Simulation summary

r2SCAN+D3(BJ) gives Zn₄Au₃PdSr₄ [#6] a unit cell volume (12 atoms) of 272.5 Å³. r2SCAN predicts that ZrSc₃ [#194] has a unit cell volume (8 atoms) of 194.3 Å³. PBE0 gives B20 RuGe a unit cell volume (8 atoms) of 112.4 Å³. r2SCAN gives CuRhTi [#107] a unit cell volume of 82.50 Å³ and a number of formula units Z of 2.